Calculated properties

According to DD-r2SCANH with spin-orbit coupling, orthorhombic LaYO3 (Pnma) has a computed VBM–CBM gap of 7.32 eV. According to HSE06, tetragonal Mn4SnTe5 (I4/mmm) has a computed VBM–CBM gap of 0.00 eV. At the PBE+D3(BJ) level, a 2D sheet of bismuth(III) selenide (Bi2Se3) (bilayer, parallel stacking, Se over Se) shows a binding energy per unit area between the two layers of 0.221 J/m². At the HSE06 level, rhombohedral Al(NO3)(SeO3)·6H2O (R3) shows a computed VBM–CBM gap of 4.20 eV.